Calculations on Pd₅InBi₂ in I4/mmm with DFT (r2SCAN) yield a unscreened plasma energy of free electrons of 4.91 eV, a least unscreened plasma energy over polarisations of 4.82 eV, a lowest plasmon of 11.00 eV, a plasmonic quality −ε1/ε2 at 633 nm of 0.31, a sunlight absorbed by an opaque piece of 35 % and a daylight through a 10 nm film of 21 %.